Calculated properties

compound	symmetry	functional	result
Sc2WN4	Fd-3m	r²SCAN	theoretical least direct gap 1.27 eV
ZrVO4	I41md	HSE06	theoretical least direct gap 2.23 eV
C8H6O5Pb	P21/c	HSE06	theoretical least direct gap 4.16 eV; theoretical band gap with spin-orbit coupling 4.13 eV; theoretical least direct gap with spin-orbit coupling 4.13 eV
Sr2GaGeP	P21/m	r2SCAN+rVV10	theoretical least direct gap 0.61 eV